First-principles data

Task: estimate the linear response in PBEsol result for BaGa2Ge2 [I4/mmm].
Answer: EPC constant λ 0.49